DFT results

Crystal; Space group; Theory; Result
TiTaGe2Si2; C2, no. 5; GGA-PBE; unit-cell volume (Z = 2) 184.2 Å³
PtSi2O4; P2_1/c, no. 14; r2SCAN+rVV10; "unit cell volume 146.9 Å³; number of atoms in the cell 14; volume per atom 10.49 Å³"
Hf4CN; I-4m2; DFT-LDA; "volume of the conventional unit cell 184.2 Å³; number of atoms in the cell 12"
Pb6UO12; R3, no. 146; r2SCAN meta-GGA; "cell volume V (hexagonal axes, 57 atoms) 894.3 Å³; volume per atom 15.69 Å³"
ReInAl2; I4/mmm, no. 139; HSE06 hybrid DFT; volume of the unit cell (Z = 2) 128.2 Å³
ZrZnBi2; Cmc2_1, no. 36; r2SCAN+rVV10; "unit cell volume (Z = 40) 3816 Å³; volume per atom 23.85 Å³"
CdPtAu6; I4/mmm; MACE-MPA-0 (machine-learned potential); "unit-cell volume 287.7 Å³; number of atoms in the cell 16"
cuprite-type Ag2O; Pn-3m, no. 224; DFT-LDA; unit cell volume (Z = 2) 99.70 Å³